Computed values

trigonal IrCuRb2Cl6 (P-3m1) by r2SCAN+rVV10 -> valence-band separation Ev1 − Ev2 0.00 eV